When a Cmcm NbB (010)/P$\bar{3}$m1 Mg$_{3}$Nb$_{6}$O$_{11}$ (01$\bar{1}$2) junction is calculated with r2SCAN+rVV10 (remark: this method failed a lab check: work of separation), the work of separation is 3.32 J/m².